DFT results

r2SCAN+rVV10 predicts that W2Ga5 (P4/mbm) has a net moment of 0.00 μB/atom. r2SCAN+rVV10 gives LiLaO2 (#129) a calculated band gap of 2.48 eV.